DFT-r2SCAN gives spinel Lu2CdS4 a distance to the convex hull of 0.0 meV atom⁻¹, an E_coh of 4.99 eV atom⁻¹ and a mass per unit volume of 5.80 g/cm³. In experiments on it, the density is 5.91 g/cm³ (spinel, calculated from lattice parameters). r2SCAN+rVV10 with HSE06 band edges gives the BaSe(100)/Sr3SiO5(101) interface a band offset VBM(BaSe) − VBM(Sr3SiO5) of 1.01 eV and a band offset CBM(BaSe) − CBM(Sr3SiO5) of -1.93 eV. HSE06 + SOC predicts that electrons in Sc3GaC [Pm-3m] has a thermopower at 900 K for a doping level of 1e+18 cm⁻³ of -11 uV/K, a thermopower at 900 K for a doping level of 1e+19 cm⁻³ of -13 uV/K, a thermopower at 900 K for a doping level of 1e+20 cm⁻³ of -33 uV/K and a thermopower at 900 K for a doping level of 1e+21 cm⁻³ of -83 uV/K. r2SCAN+U+rVV10 gives C2H9Cl2NNiO4 [P2_1, #4] a main component V_zz of the EFG tensor at N of 1.84 ×10²¹ V/m², a (V_xx − V_yy)/V_zz at the N site of 0.28, a N quadrupolar coupling constant C_Q (absolute value) of 0.907 MHz, a highest pure quadrupole resonance frequency of nitrogen of 0.745 MHz, a main component V_zz of the EFG tensor at Ni of 3.29 ×10²¹ V/m² and a (V_xx − V_yy)/V_zz at the Ni site of 0.11. r2SCAN+rVV10 and r2SCAN predicts that BaCu2Te2 [Pnma] has an average longitudinal optical (LO) phonon energy of 16 meV. DFT-HSE06 gives La8CuMn7O24 [Pm-3m, #221] a theoretical band gap in one spin channel of 3.31 eV. DFT-r2SCAN predicts that Fe2CoGe [P4/mmm, #123] (remark: doubtful) has an average volume per atom of 12.2 Å³ per atom. r2SCAN with HSE06 band edges gives Ho at the Zr position in Hf3ZrO8 [I-42m, #121] (at the allowed chemical potentials that minimize its formation energy) a defect formation energy at the valence band maximum (q = -1) of 2.54 eV.